At the DFT-HSE06 level, Nb₂RuPdSn₂ (101) (I4̄2d, tetragonal) (outermost layer a half-occupied layer of NbSn, subsurface Pd, from the bulk band edges) shows a valence band maximum below the vacuum level of 4.87 eV. According to DFT-r2SCAN, InSbTe₂ (101̄0) (R3̄m, rhombohedral) (3.8 Å thick film) has a computed energy band gap of 0.00 eV.